1. Gd2CuSi3 [Fmmm], Gd-155 Moessbauer spectrometry: r2SCAN site-averaged isomer shift δIS (rel. to SmPd3 source) 0.58 mm/s